According to r2SCAN+rVV10, NaTlPb₂Cl₆ (R3) has a calculated band gap of 3.68 eV.

According to HSE, LiFeAs₂O₇ (C2) has a calculated band gap of 4.30 eV.